First-principles data

cubic copper aluminate (CuAl2O4) [Fd-3m]; DFT (PBEsol); volume of the conventional unit cell 527.5 Å³; number of atoms in the cell 56
orthorhombic lead hexafluorozirconate (PbZrF6) [Cmme]; DFT (PBE); conventional cell volume (Z = 4) 470.4 Å³; volume per atom 14.70 Å³
Li3BO3 [P21/c]; r²SCAN+rVV10; cell volume V (Z = 4) 238.0 Å³
tetragonal silicon (Si) [I4/mmm]; rVV10; unit-cell volume (2 atoms) 29.62 Å³; volume per atom 14.81 Å³
ScTiNi2 [P4/mmm]; PET-OMat-S (machine-learned potential); volume of the conventional unit cell (Z = 1) 59.25 Å³
triclinic BiTe2Br4 [P-1]; r²SCAN+rVV10; unit cell volume 492.1 Å³; number of atoms in the cell 14
thortveitite-type Sc2Ge2O7 [C2/m]; r2SCAN meta-GGA; cell volume V (22 atoms) 275.2 Å³
cubic SrBaRu2O6 [Fm-3m]; DFT (PBE); unit cell volume 514.3 Å³; number of formula units Z 4